Calculated properties

Q: What does DFT-r2SCAN give for C14 ErMg2?
A: The cell volume (Z = 4) is 304.1 Å³.

Q: What does DFT-r2SCAN give for CrB2 (chromium diboride) (space group R-3m)?
A: The cell volume (hexagonal axes) is 139.5 Å³, the number of formula units Z is 6 and the volume per atom is 7.750 Å³.

Task: estimate the DFT-r2SCAN result for Ba6N3H2Br (space group P-3m1).
Answer: cell volume 309.1 Å³ and number of atoms in the cell 12

Q: What does DFT (LDA) give for LaF3 (lanthanum fluoride) (space group P6_3/m)?
A: The cell volume is 126.3 Å³ and the number of formula units Z is 2.

Task: estimate the r²SCAN+rVV10 result for TlInPaCl6 (space group P-31c).
Answer: cell volume 609.5 Å³ and number of formula units Z 2

Q: What does PET-OMat-S (machine-learned potential) give for Mn3NbZn8 (space group P3m1)?
A: The cell volume is 175.7 Å³ and the number of atoms in the cell is 12.

Q: What does rVV10 give for C12H8AgN5S3 (space group C2) (remark: doubtful: it relaxed to a cell whose proportions differ from the given one's by over 8%)?
A: The cell volume (Z = 2) is 738.9 Å³ and the volume per atom is 12.74 Å³.

Q: What does r²SCAN-L give for In2Al4N3Sb3 (space group P3m1)?
A: The cell volume is 249.2 Å³ and the number of atoms in the cell is 12.

Q: What does DFT-HSE06 give for RhCu5 (space group P4/mmm)?
A: The cell volume is 73.81 Å³ and the number of atoms in the cell is 6.

Q: What does r²SCAN+rVV10 give for Rb6AuI3Br2 (space group C2/m)?
A: The cell volume is 1062 Å³ and the number of atoms in the cell is 24.

Task: estimate the PET-OMAD-S (machine-learned potential) result for Y3InCu4O8 (space group R-3m).
Answer: cell volume (hexagonal axes, 48 atoms) 707.6 Å³ and volume per atom 14.74 Å³

Q: What does r²SCAN50 give for cubic CaGeO3 perovskite (space group Pm-3m)?
A: The cell volume (5 atoms) is 49.90 Å³.